DFT results

Compound, Space group, Theory, Electron effective mass [m_0]
Bi2LaInO6, "R3, #146", r2SCAN+rVV10, 0.85
Rb4BeH6, "Cm, #8", r²SCAN, 1.40
Ho2S3, "Pnma, #62", r²SCAN, 0.45
C16H10BrF3N2O, "P-1, #2", r2SCAN+rVV10, 16.00